## Rb2NiSnF6 (Fm-3m)
r2SCAN+U results
closest Ni–F contact distance: 2.02 Å
closest Sn–F contact distance: 2.35 Å
closest Rb–F contact distance: 3.09 Å

## TaNiCu2 (Pmmn)
r²SCAN results
first-neighbor distance r(Cu–Cu): 2.51 Å
closest Ta–Ni contact distance: 2.53 Å

## AcFeCoSi₂ (I4̄m2)
r²SCAN results
closest Co–Si contact distance: 2.31 Å
closest Fe–Si contact distance: 2.31 Å
closest Ac–Si contact distance: 3.32 Å

## HfPt₅Si (P4/mmm)
r²SCAN results
closest Pt–Si contact distance: 2.47 Å
closest Hf–Pt contact distance: 2.83 Å

## HfZrNi2Ge4 (P4mm)
r²SCAN results
closest Ni–Ge contact distance: 2.38 Å
first-neighbor distance r(Ge–Ge): 2.67 Å
closest Hf–Ge contact distance: 2.79 Å
closest Zr–Ge contact distance: 2.81 Å

## La4IrAg3 (P4/mmm)
r²SCAN results
closest La–Ir contact distance: 3.11 Å
closest La–Ag contact distance: 3.26 Å

## Nb₁₄VPt (P4/mmm)
r²SCAN results
closest Nb–V contact distance: 2.81 Å
first-neighbor distance r(Nb–Nb): 2.82 Å
closest Nb–Pt contact distance: 2.84 Å

## Ti₂Au₈Zn (C2/m)
r²SCAN results
closest Au–Zn contact distance: 2.61 Å
closest Ti–Au contact distance: 2.71 Å
first-neighbor distance r(Au–Au): 2.78 Å

## Pt₂GaSn (Pnma)
r²SCAN results
closest Pt–Ga contact distance: 2.59 Å
closest Pt–Sn contact distance: 2.72 Å

## Nd(SeO₃)Cl (Pnma)
r²SCAN results
closest Se–O contact distance: 1.67 Å
closest Nd–O contact distance: 2.39 Å
closest Nd–Cl contact distance: 2.80 Å

## RhV₄S₈ (P1̄)
r²SCAN results
closest V–S contact distance: 2.28 Å
closest Rh–S contact distance: 2.39 Å

## NaGdCl₄ (P1̄)
r2SCAN+rVV10 results
closest Gd–Cl contact distance: 2.60 Å
closest Na–Cl contact distance: 2.73 Å

## Hf₄MnZn₃ (P4/mmm)
r²SCAN results
closest Hf–Mn contact distance: 2.73 Å
closest Hf–Zn contact distance: 2.83 Å

## ScTi₅N₄ (C2/m)
r²SCAN results
closest Ti–N contact distance: 2.06 Å
closest Sc–N contact distance: 2.14 Å

## La2Pt7 (R-3m)
r²SCAN results
first-neighbor distance r(Pt–Pt): 2.71 Å
closest La–Pt contact distance: 3.10 Å

## Co4Sb3As (Pmm2)
r²SCAN results
closest Co–As contact distance: 2.43 Å
first-neighbor distance r(Co–Co): 2.46 Å
closest Co–Sb contact distance: 2.51 Å